Computed values

| Formula | Space group | System | Functional | Remark | Result |
|---|---|---|---|---|---|
| ScHCl | R3̄m | holes | r2SCAN with spin–orbit coupling | The undoped crystal's own electrons and holes change the coefficient by 10 μV/K or more up to 10²⁰ per cm³ at 300 K, up to 10²¹ at 600 K and up to 10²¹ at 900 K, and the second set's often at heavier doping and lower temperature too. Those values, of which some even have their sign reversed, hang on the overlap, and on giving electrons and holes the same relaxation time. r2SCAN can close a real gap. HSE06 gives these bands no gap | maximum PF/τ at 300 K 0.24 ×10¹⁰ W/(m K² s); maximum PF/τ at 600 K 0.11 ×10¹⁰ W/(m K² s); maximum PF/τ at 900 K 0.0096 ×10¹⁰ W/(m K² s) |
| Ti₂Co₂Ga | Immm | - | r2SCAN | - | shear modulus 56.8 GPa; Young's modulus of elasticity 153 GPa; Poisson's coefficient ν 0.35; mass per unit volume 6.97 g cm⁻³; bulk modulus 171 GPa; Ranganathan–Ostoja-Starzewski anisotropy index 1.5 |
| Zr₄Al | I4/m | - | r2SCAN | - | DOS at E_F 1.19 per eV per atom |
| Au₂InAsSe₄ | P1 | - | r2SCAN+rVV10 | - | elastic stiffness constant C24 22.3 GPa; elastic stiffness constant C25 -0.3 GPa; elastic stiffness constant C26 -0.7 GPa; elastic stiffness constant C34 7.1 GPa; elastic stiffness constant C35 -0.8 GPa; elastic stiffness constant C36 4.0 GPa |
| Ba₃WN₄ | Pbca | (0 2 1) surface | r2SCAN | - | E_surf 0.58 J m-2 |
| α-quartz silica | P3₂21 | B–Mg complex (B_Si–Mg_Si) | HSE06 | the host may rearrange around B_Si–Mg_Si(+2); the host may rearrange around Mg_Si(+1); a lower state of Mg_Si(+1) may be missing | complex binding energy (energy cost of separating the pair) for B_Si⁺ + Mg_Si⁺ -> (B_Si–Mg_Si)²⁺ 1.72 eV |
| C₉H₁₃NO₃ | P2₁ | - | r2SCAN+rVV10 | - | energy above hull (E_hull) 159 meV per atom; cohesive energy E_c 4.67 eV per atom; mass per unit volume 1.39 g cm⁻³ |
| BaYCuS3 | Cmcm | - | HSE06 | - | κ_ph(300 K) along a from HSE06 Boltzmann transport calculations 3.50 W/(m·K); κ_ph,b (300 K, HSE06 BTE) 1.76 W/(m·K); lattice part of the thermal conductivity parallel to c at 300 K (Boltzmann transport theory, HSE06 hybrid DFT) 1.84 W/(m·K); mean free path above which phonons carry half of the heat at 300 K (Boltzmann transport, HSE06) 14.4 nm; average isotopically pure lattice thermal conductivity at 300 K (BTE, HSE06) 2.38 W/(m·K); relative weight of the four-phonon channel in the scattering of phonons that carry heat, from HSE06-based Boltzmann transport at 300 K 14.3 % |
| C₃₂H₃₀Mn₂N₂O₁₀ | P1̄ | - | r2SCAN+rVV10 | - | electron occupation of the 2p subshell per nitrogen atom 3.3; barycentre of the filled part of the N 2p band referenced to the valence band edge E_v -5.25 eV; electron occupation of the 1s subshell per hydrogen atom 0.6; barycentre of the filled part of the H 1s band referenced to the valence band edge E_v -6.96 eV; electron occupation of the 3d subshell per manganese atom 5.2; barycentre of the filled part of the Mn 3d band referenced to the valence band edge E_v -1.78 eV |
| KCdSbCl₆ | P312 | - | r2SCAN+rVV10 | - | ab-plane hole mass 9.3 m₀; m*_h,∥c 3.6 m₀ |
| Y₂Ni₃RuAs₄ | P4̄m2 | - | r2SCAN | - | B_0 141 GPa |
| scandium aluminate perovskite | - | Al vacancy (V_Al) | r2SCAN with HSE06 band edges | - | (+/2-) CTL above the VBM 1.16 eV; (+/2-) CTL below the CBM 5.41 eV; (2-/3-) CTL above the VBM 1.62 eV; (2-/3-) CTL below the CBM 4.96 eV |
| Zr₂Pd₃Hg | P4mm | - | r2SCAN | - | mass per unit volume 10.75 g cm⁻³; energy above the convex hull of competing phases -26 meV per atom; density of states at the Fermi energy 0.47 per eV per atom |
| Na₂PbPuF₈ | Pmmm | - | r2SCAN | - | electron effective mass for density of states calculations 10 m₀; conduction-band effective DOS at 300 K 8.2e+20 cm⁻³; energy separation to the next conduction band of the same spin 0.26 eV; absolute energy difference between the majority- and minority-spin conduction band edges 0.93 eV; hole effective mass 3.1 m₀; DOS effective mass m*_DOS (holes) 4.2 m₀ |
| MgCdSe₂ | P3m1 | native Cd interstitial (Cdᵢ) | HSE06 | further charges may be stable | (2+/+) CTL above the VBM 1.73 eV; (2+/+) CTL below the CBM 0.63 eV; (+/0) CTL above the VBM 1.96 eV; (+/0) CTL below the CBM 0.40 eV |
| HgGeTe | C2/m | - | HSE06 | - | calculated VBM–CBM gap 0.00 eV |